Cs2LiIrCl6 (Fm-3m)
functional: PBEsol
unit-cell volume (Z = 4): 994.2 Å³
volume per atom: 24.86 Å³

HfTa3Sb4 (R3)
functional: PET-OMat-S (machine-learned potential)
unit-cell volume (hexagonal axes): 496.3 Å³
number of formula units Z: 3
volume per atom: 20.68 Å³

Hg2Al3 (P-3m1)
functional: r2SCAN+D3(BJ)+SOC
unit-cell volume (5 atoms): 101.0 Å³

La3Ag4Sn2 (C2/m)
functional: r2SCAN
unit-cell volume (Z = 2): 475.7 Å³
volume per atom: 26.43 Å³

K3AuSe2 (R-3c)
functional: MACE-MPA-0 (machine-learned potential)
unit-cell volume (hexagonal axes): 1295 Å³
number of atoms in the cell: 36
volume per atom: 35.98 Å³

WC-type molybdenum monocarbide
functional: OFR2
unit-cell volume: 20.65 Å³
number of formula units Z: 1

CSiO4 (P-3m1)
functional: MACE-MPA-0 (machine-learned potential)
unit-cell volume (12 atoms): 165.1 Å³
volume per atom: 13.76 Å³

Nb3WC2N2 (P3m1)
functional: PET-OMat-S (machine-learned potential)
unit-cell volume: 87.38 Å³
number of formula units Z: 1

Ga2AlPAs2 (I-4m2)
functional: SCAN+rVV10
unit-cell volume (12 atoms): 261.4 Å³

MnCdV2O7 (C2)
functional: r2SCAN+rVV10
unit-cell volume (Z = 2): 286.6 Å³

ordered GeSe0.625S0.375 (Cm)
functional: r2SCAN+rVV10
unit-cell volume (32 atoms): 811.4 Å³
volume per atom: 25.35 Å³

Ta2Be17 (R-3m)
functional: r2SCAN
unit-cell volume (hexagonal axes): 499.3 Å³
number of formula units Z: 3

Ba2MgIn3 (Cm)
functional: r2SCAN
unit-cell volume (12 atoms): 396.9 Å³

TiCu2Al (P63/mmc)
functional: SOGGA
unit-cell volume (Z = 2): 109.0 Å³

CaInSbTe3 (C2/m)
functional: rev-vdW-DF2
unit-cell volume (Z = 4): 776.9 Å³
volume per atom: 32.37 Å³

Ca4As2BrI (R-3m)
functional: r2SCAN
unit-cell volume (hexagonal axes): 712.0 Å³
number of formula units Z: 3

zincblende gallium nitride (F-43m)
functional: LDA
unit-cell volume (Z = 4): 89.80 Å³

YZr2Zn3 (P4/mmm)
functional: r2SCAN
unit-cell volume (Z = 1): 117.6 Å³
volume per atom: 19.60 Å³

CdBr3 (C2)
functional: HSE06
remark: doubtful: it relaxed to a cell whose proportions differ from the given one's by over 8%
unit-cell volume (16 atoms): 661.3 Å³
volume per atom: 41.33 Å³

ScNbSnC (P-3m1)
functional: r2SCAN
unit-cell volume (8 atoms): 135.5 Å³

Fe2In3GaO9 (Cmcm)
functional: r2SCAN+U
unit-cell volume: 703.2 Å³
number of atoms in the cell: 60

Ag6V2O7 (R-3)
functional: r2SCAN
unit-cell volume (hexagonal axes): 693.5 Å³
number of atoms in the cell: 45
volume per atom: 15.41 Å³

Rb4BiPu3O12 (I4/mmm)
functional: r2SCAN
unit-cell volume: 650.4 Å³
number of formula units Z: 2

Ba2CdS3 (Immm)
functional: MACE-MPA-0 (machine-learned potential)
unit-cell volume (12 atoms): 350.3 Å³